ScGaO$_3$ (P6$_3$cm, #185)
functional: DFT-HSE06
computed band gap: 4.95 eV

KTlCl4 (I41/a)
functional: GLLB-SC
computed band gap: 4.72 eV

NbTe$_3$Se$_8$ (C2/m, #12)
functional: HLE17
density of states within about 0.4 eV of the Fermi level: 0.409 states/eV per atom

NbW$_6$Mo (P4/mmm, #123)
functional: DFT-r2SCAN
highest phonon energy: 32 meV

Nb$_2$C (diniobium carbide) (Fd$\bar{3}$m, #227)
functional: DFT-r2SCAN
volume: 14.2 Å³ per atom

La$_6$InGe$_2$ (Immm, #71)
functional: DFT-r2SCAN
states at the Fermi level per eV per atom of its element (La 5d): 0.90
states at the Fermi level per eV per atom of its element (La 4f): 0.075
states at the Fermi level per eV per atom of its element (In 5s): 0.023
states at the Fermi level per eV per atom of its element (In 5p): 0.22
states at the Fermi level per eV per atom of its element (Ge 4s): 0.006
states at the Fermi level per eV per atom of its element (Ge 4p): 0.15

ScAuSi (P6$_3$mc, #186)
functional: DFT-HSE06
computed band gap with spin-orbit coupling: 0.00 eV

LiInP2Se6 (P-31c)
functional: r2SCAN+rVV10
formation energy: -0.53 eV per atom

Na$_3$AgS$_2$ (Ibam, #72)
functional: DFT-HSE06
computed least direct gap: 3.56 eV
computed band gap with spin-orbit coupling: 3.24 eV

chalcopyrite BeSnAs$_2$ (I$\bar{4}$2d, #122), Be vacancy
functional: r2SCAN with HSE06 band edges
transition level above valence band (-1/-2): 0.57 eV
transition level below conduction band (-1/-2): 0.76 eV

TlCoAsO4 (P21)
functional: r2SCAN+U
bulk modulus: 39 GPa

Rb2Cu2TiTe4 (P42/mcm)
functional: TASK
computed excess of the least direct gap over the band gap in TASK: 0.09 eV

KBiCd$_2$F$_8$ (Pmmm, #47)
functional: DFT-r2SCAN
energy above hull: 60 meV/atom
cohesive energy: 3.61 eV/atom
density: 5.91 g/cm³
formation energy with spin-orbit coupling: -2.533 eV/atom

2H-molybdenum disulfide, P replacing Mo
functional: DFT-HSE06
remark: further charges may be stable
zero phonon line (electron capture at charge 0): 1.01 eV
relaxation energy (electron capture at charge 0): 0.01 eV
emission peak if radiative (electron capture at charge 0): 1.00 eV
emission width at 300 K (electron capture at charge 0): 0.06 eV

zinc-blende InP (F-43m), N on P's site next to N on P's site
functional: DFT-HSE06
binding energy (positive if they attract) (N_P(0) + N_P(0) → N_P–N_P(0)): -0.12 eV

Ti$_3$GeN$_2$ (P6$_3$/mmc, #194)
functional: DFT-r2SCAN
permittivity at 633 nm (ε1): -13
permittivity at 633 nm (ε2): 19